Calculated properties

At the DFT (r2SCAN) level, BaCo₂N₂ [I4/mcm, no. 140] shows an Im ε_inter at ħω = 3 eV of 9.0 and an Im ε_inter at ħω = 5 eV of 4.0.
According to DFT (r2SCAN), Hf2Ta2C3 [C2/m] has an Im ε_inter at ħω = 3 eV of 12 and an Im ε_inter at ħω = 5 eV of 9.8.
According to DFT (r2SCAN), Sr2Pt [Fm-3m] has an Im ε_inter at ħω = 0.5 eV of 40, an Im ε_inter at ħω = 0.75 eV of 28, an Im ε_inter at ħω = 1 eV of 24, an Im ε_inter at ħω = 1.25 eV of 24, an Im ε_inter at ħω = 1.5 eV of 25 and an Im ε_inter at ħω = 2 eV of 13.
According to DFT (r2SCAN), Ca₃Zn₄Ga₂ [C2/m, no. 12] has an Im ε_inter at ħω = 3 eV of 5.5 and an Im ε_inter at ħω = 5 eV of 5.3.
At the DFT (r2SCAN) level, Zr₃CSbN [P-3m1, no. 164] shows an Im ε_inter at ħω = 3 eV of 9.5 and an Im ε_inter at ħω = 5 eV of 8.9.
At the DFT (r2SCAN) level, Pt₆CuAl₅ [Immm, no. 71] shows an Im ε_inter at ħω = 3 eV of 13 and an Im ε_inter at ħω = 5 eV of 6.3.
At the DFT (r2SCAN) level, Rb2AgHg [P21/m] shows an Im ε_inter at ħω = 0.5 eV of 13, an Im ε_inter at ħω = 0.75 eV of 7.7, an Im ε_inter at ħω = 1 eV of 3.5, an Im ε_inter at ħω = 1.25 eV of 5.6, an Im ε_inter at ħω = 1.5 eV of 6.5 and an Im ε_inter at ħω = 2 eV of 10.
According to DFT (r2SCAN), TiPd₅In₄ [P4/mmm, no. 123] has an Im ε_inter at ħω = 0.5 eV of 56, an Im ε_inter at ħω = 0.75 eV of 51, an Im ε_inter at ħω = 1 eV of 53, an Im ε_inter at ħω = 1.25 eV of 33, an Im ε_inter at ħω = 1.5 eV of 15 and an Im ε_inter at ħω = 2 eV of 13.
At the r2SCAN+rVV10 level, CaLa₃Se₄ [Pm-3m, no. 221] shows an Im ε_inter at ħω = 0.5 eV of 8.5, an Im ε_inter at ħω = 0.75 eV of 4.3, an Im ε_inter at ħω = 1 eV of 1.3, an Im ε_inter at ħω = 1.25 eV of 1.2, an Im ε_inter at ħω = 1.5 eV of 1.4 and an Im ε_inter at ħω = 2 eV of 2.3.
At the r2SCAN+U level, BiMnCr₂O₈ [Cmmm, no. 65] shows an Im ε_inter at ħω = 3 eV of 3.3 and an Im ε_inter at ħω = 5 eV of 6.7.
According to DFT (r2SCAN), CaNiCuSi₂ [I-4m2, no. 119] has an Im ε_inter at ħω = 0.5 eV of 42, an Im ε_inter at ħω = 0.75 eV of 23, an Im ε_inter at ħω = 1 eV of 24, an Im ε_inter at ħω = 1.25 eV of 15, an Im ε_inter at ħω = 1.5 eV of 12 and an Im ε_inter at ħω = 2 eV of 6.7.
At the DFT (r2SCAN) level, GdNi₂B₂C [I4/mmm, no. 139] shows an Im ε_inter at ħω = 3 eV of 12 and an Im ε_inter at ħω = 5 eV of 6.0.
At the DFT (r2SCAN) level, Ta3NbMo8 [Immm] shows an Im ε_inter at ħω = 3 eV of 24 and an Im ε_inter at ħω = 5 eV of 20.
According to DFT (r2SCAN), TiCuGa [Imma, no. 74] has an Im ε_inter at ħω = 0.5 eV of 50, an Im ε_inter at ħω = 0.75 eV of 43, an Im ε_inter at ħω = 1 eV of 37, an Im ε_inter at ħω = 1.25 eV of 29, an Im ε_inter at ħω = 1.5 eV of 22 and an Im ε_inter at ħω = 2 eV of 17.
According to DFT (r2SCAN), Sr₂Ag₃ZnAl₄ [P-4m2, no. 115] has an Im ε_inter at ħω = 3 eV of 5.4 and an Im ε_inter at ħω = 5 eV of 3.9.
At the DFT (r2SCAN) level, TiTaZn₂ [P4/mmm, no. 123] shows an Im ε_inter at ħω = 0.5 eV of 33, an Im ε_inter at ħω = 0.75 eV of 27, an Im ε_inter at ħω = 1 eV of 21, an Im ε_inter at ħω = 1.25 eV of 22, an Im ε_inter at ħω = 1.5 eV of 20 and an Im ε_inter at ħω = 2 eV of 17.